DFT results

Crystal	Symmetry	Functional	Total spin moment per formula unit [μB]
rhombohedral potassium cobalt bromide KCoBr₃	#167	r2SCAN+rVV10	0.00
tetragonal Hg-Cd compound Hg₂Cd	#139	r2SCAN	0.00
LaNiSi	I41md	r2SCAN+rVV10	0.00
PaGe2	Cmmm	r2SCAN	0.00
cubic strontium chromium vanadium oxide Sr₂CrVO₆	#225	r2SCAN+U	0.00
orthorhombic HgO₆TeTh	#19	PBEsol	0.00
MgCuSn	Pnma	r2SCAN	0.00
orthorhombic manganese gallium fluoride MnGa₂F₆	#62	r2SCAN+U	0.00